Computed values

Q: What does r2SCAN+D3(BJ) give for a two-dimensional crystal of monoclinic Sn3Ti2Se10 (C2/m, no. 12) (1 layer)?
A: The energy of cleavage is 0.3 J m-2.

Task: estimate the r2SCAN+D3(BJ) result for a two-dimensional crystal of trigonal HfSeTe (P-3m1, no. 164) (3 layers).
Answer: energy of cleavage 0.3 J m-2

Task: estimate the rVV10 result for a two-dimensional crystal of orthorhombic NbSe5 (Cmcm, no. 63) (3 layers).
Answer: energy of cleavage 0.4 J m-2

Q: What does r2SCAN+D3(BJ) give for a two-dimensional crystal of trigonal Ti2HfSe6 (P-31m, no. 162) (1 layer)?
A: The energy of cleavage is 0.4 J m-2.

Q: What does rVV10 give for a sheet of ScSiSe3 (R-3) (4 layers)?
A: The energy of cleavage is 0.4 J m-2.

Q: What does PET-OMat-S+D3(BJ) (machine-learned potential) give for a two-dimensional crystal of orthorhombic AlGaS3 (Cmc21, no. 36) (1 layer)?
A: The energy of cleavage is 0.3 J m-2.

Q: What does r2SCAN+rVV10 give for a two-dimensional crystal of monoclinic SnGeS3 (P21/c, no. 14) (1 layer)?
A: The energy of cleavage is 0.3 J m-2.

Q: What does PET-OMAD-S+D3(BJ) (machine-learned potential) give for a two-dimensional crystal of monoclinic ZrHfS2Se2 (C2/m, no. 12) (2 layers)?
A: The energy of cleavage is 0.7 J m-2.